Crystal, Space group, Functional, Result
TaMgO3, P-3c1, r²SCAN, volume of the unit cell 646.8 Å³; number of formula units Z 12; volume per atom 10.78 Å³
fcc Ca, Fm-3m, MEAM (force field), unit cell volume 173.8 Å³; number of atoms in the cell 4; volume per atom 43.45 Å³
CoSn, P63/mmc, LAK, unit cell volume (4 atoms) 70.30 Å³
AuPtNb10, P-1, HSE03, cell volume 210.7 Å³; number of atoms in the cell 12; volume per atom 17.56 Å³
Pb2GeSi9, P3m1, r²SCAN, volume of the conventional unit cell 276.8 Å³; number of formula units Z 1
SnSc5ZrAl, Amm2, r²SCAN, unit cell volume (16 atoms) 354.3 Å³
HfCu2S3, P21/m, r²SCAN, unit-cell volume (12 atoms) 228.5 Å³
Cd4Au4In3Sn, P-43m, MS-PBEl, unit cell volume 276.4 Å³; number of formula units Z 1
Ag2BaP4, Fddd, r²SCAN+rVV10, conventional cell volume 1259 Å³; number of formula units Z 8
Ga2TeSe, P-6m2, MACE-MPA-0+D3(BJ) (machine-learned potential), unit-cell volume 433.0 Å³; number of atoms in the cell 16; volume per atom 27.06 Å³
Ga2IrO6, Pnnm, r²SCAN, conventional cell volume (Z = 2) 194.3 Å³
Heusler InMgNi2, Fm-3m, MACE-MPA-0 (machine-learned potential), unit cell volume (Z = 4) 237.5 Å³
Ga3Fe14Sm2C2, C2/m, GGA-PBE, volume of the conventional unit cell (42 atoms) 544.3 Å³
half-Heusler PdScSb, -, SevenNet-l3i5+D3(BJ) (machine-learned potential), conventional cell volume 249.2 Å³; number of atoms in the cell 12; volume per atom 20.77 Å³
Rh4AgPt2Ru, R-3m, r²SCAN, conventional cell volume (hexagonal axes) 360.1 Å³; number of atoms in the cell 24
GaInP2, P3m1, MACE-MPA-0 (machine-learned potential), volume of the unit cell 286.5 Å³; number of formula units Z 3
anatase hafnium oxide, -, r²SCANh, unit-cell volume 167.5 Å³; number of atoms in the cell 12
Sm2Ni2Si2Br, P-4m2, r²SCAN, volume of the unit cell 148.3 Å³; number of atoms in the cell 7
PbSrGe2O6, P4/mmm, GGA-PBEsol, volume of the unit cell (10 atoms) 111.9 Å³; volume per atom 11.19 Å³
L12 CuAu3, -, EAM (force field), unit-cell volume 61.21 Å³; number of atoms in the cell 4; volume per atom 15.30 Å³
GaSnAgF6, P3, BEEF-vdW, cell volume V 143.4 Å³; number of formula units Z 1
SnIn4Sb2Se, Fmm2, r²SCAN, cell volume V 1096 Å³; number of atoms in the cell 32; volume per atom 34.24 Å³
InRu2Y3, P4/mmm, HSE, cell volume V (6 atoms) 130.9 Å³
rhombohedral barium titanate, R3m, GGA-PBEsol, unit-cell volume (hexagonal axes) 192.0 Å³; number of atoms in the cell 15; volume per atom 12.80 Å³